Computed values

* cubic GdSc<sub>3</sub>O<sub>6</sub> in Ia-3: r2SCAN conventional cell volume 1026 Å³, number of formula units Z 8
* trigonal K<sub>2</sub>Pt<sub>2</sub>Ge in P-3m1: optB86b-vdW conventional cell volume (Z = 1) 162.7 Å³
* trigonal GaSb<sub>2</sub>P<sub>2</sub>As in P3m1: PBE (remark: doubtful: it relaxed to a cell whose proportions differ from the given one's by over 8%) conventional cell volume (Z = 1) 183.4 Å³
* Fe2NiPd in I-4m2: r2SCAN conventional cell volume 100.5 Å³, number of atoms in the cell 8
* monoclinic Sn<sub>2</sub>SeS in P2<sub>1</sub>/m: r2SCAN+rVV10 conventional cell volume 207.2 Å³, number of formula units Z 2
* rhombohedral MgMnN<sub>2</sub> in R-3m: r2SCAN conventional cell volume (hexagonal axes, 12 atoms) 108.5 Å³
* MnCoAl4 in P4/mmm: PBEsol conventional cell volume 76.61 Å³, number of atoms in the cell 6
* La4YBiO6 in C2/m: PBEsol conventional cell volume 421.2 Å³, number of formula units Z 2, volume per atom 17.55 Å³
* In4AlP4As in I-4m2: PET-OMAD-S (machine-learned potential) conventional cell volume 496.6 Å³, number of formula units Z 2
* In in Im-3m: r2SCAN conventional cell volume 53.17 Å³, number of atoms in the cell 2
* tetragonal Ba<sub>2</sub>Au<sub>3</sub>Ga<sub>4</sub>Ge in P-4m2: r2SCAN conventional cell volume 227.4 Å³, number of atoms in the cell 10
* orthorhombic Nb<sub>4</sub>Mo<sub>3</sub>Ru in Pmmm: PET-OMAD-S (machine-learned potential) conventional cell volume 128.6 Å³, number of formula units Z 1
* monoclinic LaP<sub>7</sub> in P2<sub>1</sub>/c: HSE06 conventional cell volume (Z = 4) 649.3 Å³
* trigonal MoHg<sub>2</sub>P<sub>2</sub>S<sub>2</sub> in P3m1: r2SCAN+rVV10 conventional cell volume 146.4 Å³, number of atoms in the cell 7
* monoclinic Si<sub>2</sub>SbTe<sub>2</sub>Se in Pm: optB88-vdW conventional cell volume 345.8 Å³, number of formula units Z 2
* BaAg2Bi2 in P4/nmm: PBEsol conventional cell volume (10 atoms) 282.5 Å³
* tetragonal LiAgTlAlS<sub>4</sub> in I-4: PET-OMat-S (machine-learned potential) conventional cell volume (Z = 2) 367.5 Å³
* tetragonal PaCu<sub>2</sub>Ga<sub>2</sub> in I4/mmm: r2SCAN-L conventional cell volume 169.2 Å³, number of formula units Z 2, volume per atom 16.92 Å³
* Au3CuSn4 in P2/m: PBE+D3(BJ) conventional cell volume 173.5 Å³, number of formula units Z 1
* Hf2PtSe3STe2 in Cm: r2SCAN+D3(BJ) conventional cell volume (Z = 2) 454.5 Å³, volume per atom 25.25 Å³
* Mn2Ir2SnSi in Pmn21: PET-OMat-S (machine-learned potential) conventional cell volume 185.7 Å³, number of formula units Z 2
* monoclinic CdZn<sub>2</sub>O<sub>3</sub> in C2: MACE-MPA-0 (machine-learned potential) conventional cell volume 330.9 Å³, number of atoms in the cell 24
* monoclinic GaAlO3 in C2/m: PET-MAD-S 1.6 (machine-learned potential) conventional cell volume (20 atoms) 197.0 Å³, volume per atom 9.851 Å³
* orthorhombic CaCdO<sub>2</sub> in Pnma: r2SCAN conventional cell volume (16 atoms) 218.1 Å³